Calculated properties

## cubic Rh3ZnB (rhodium zinc boride) in Pm-3m, No. 221
r²SCAN results
unit cell volume: 65.65 Å³
number of formula units Z: 1

## KCuCl2F in I4/mcm
r²SCAN results
cell volume: 403.0 Å³
number of formula units Z: 4
volume per atom: 20.15 Å³

## rhombohedral InGa2Al2P5 (indium gallium aluminum phosphide) in R3m, No. 160
GGA-PBEsol results
unit cell volume (hexagonal axes): 637.8 Å³
number of formula units Z: 3

## zinc-blende BSb
MACE-MPA-0 (machine-learned potential) results
volume of the unit cell: 149.0 Å³
number of atoms in the cell: 8
volume per atom: 18.62 Å³

## tetragonal Fe-Co-Ga-Sn compound Fe8Co2GaSn in I4/mmm, No. 139
GGA-PBEsol results
volume of the conventional unit cell: 281.4 Å³
number of atoms in the cell: 24

## orthorhombic CsDyCdTe3 (cesium dysprosium cadmium telluride) in Cmcm, No. 63
r²SCAN+rVV10 results
unit-cell volume: 882.7 Å³
number of formula units Z: 4

## SrInNb2O6 in Fm-3m
r²SCAN results
unit-cell volume: 526.8 Å³
number of formula units Z: 4

## tetragonal Ca2RuRhGe2 (calcium ruthenium rhodium germanide) in P-4m2, No. 115
GGA-PBEsol results
unit cell volume (6 atoms): 119.7 Å³
volume per atom: 19.95 Å³

## monoclinic NiTi7O16 (nickel titanium oxide) in P2/c, No. 13
r²SCAN results
cell volume (Z = 2): 535.2 Å³

## cubic ZrS2 (zirconium sulfide) in Fm-3m, No. 225
optB88-vdW results
unit cell volume (Z = 4): 246.6 Å³

## tetragonal LaPdSi (lanthanum palladium silicide) in I4_1md, No. 109
r²SCAN results
volume of the unit cell: 268.9 Å³
number of formula units Z: 4
volume per atom: 22.41 Å³

## orthorhombic Mo-Rh-Al compound MoRhAl in Pmmm, No. 47
SevenNet-0 (machine-learned potential) results
conventional cell volume: 52.70 Å³
number of atoms in the cell: 3